{"compound": "Ca4RhGa intermetallic", "space_group": "#15", "method": "r²SCAN", "shear modulus [GPa]": 13.1, "tensile modulus [GPa]": 34.4, "negative ratio of transverse to axial strain": 0.31, "density [g/cc]": 3.22, "incompressibility K [GPa]": 28.7, "universal anisotropy index A^U": 3.1}
{"compound": "Mn3Fe2Sn(PO4)6", "space_group": "#1", "method": "r²SCAN+U", "C24 [GPa]": -5.8, "C25 [GPa]": 9.9, "C26 [GPa]": 10.3, "C34 [GPa]": -9.8, "C35 [GPa]": 15.6, "C36 [GPa]": 2.8}